{"formula": "Ba₂ScAlTe₅", "sg": "Cmc2₁", "case": "at 600 K", "xc": "r2SCAN+rVV10", "frequency below which phonons contribute 50% of κL [cm-1]": 33, "frequency below which phonons contribute 90% of κL [cm-1]": 95}
{"formula": "K3CuCl5", "sg": "Ibam", "xc": "r2SCAN+rVV10", "V/N [Å³ per atom]": 26.6}
{"formula": "Hg₃ZnS₄", "sg": "P-43m", "xc": "DD-RSH-CAM with spin-orbit coupling", "computed E_gap [eV]": 1.27}
{"formula": "Ir₂CrSi", "sg": "I4/mmm", "xc": "r2SCAN with spin–orbit coupling", "magnetic anisotropy constant K [MJ/m³]": -15.6, "magnetocrystalline energy [meV per magnetic atom]": -5.2}
{"formula": "LuCuO₂", "sg": "R-3m", "xc": "optPBE-vdW", "V/N [Å³ per atom]": 15.0}
{"formula": "Ba₅Yb₈Zn₄O₂₁", "sg": "I4/m", "xc": "r²SCAN", "electric field gradient Vzz at Zn [×10²¹ V/m²]": 3.97, "Zn-site field-gradient asymmetry parameter": 0.36, "absolute value of the nuclear quadrupole coupling constant of zinc [MHz]": 11.7, "highest nuclear quadrupole resonance frequency of zinc [MHz]": 3.43}
{"formula": "MoSi2-type TaNi₂(110) on top of cubic Ge(111)", "xc": "r2SCAN+rVV10", "remark": "this method failed a lab check: work of separation", "ideal work of separation [J/m^2]": 2.89}
{"formula": "Na₂Se₂", "sg": "P-62m", "xc": "r2SCAN+rVV10", "computed E_gap [eV]": 0.22}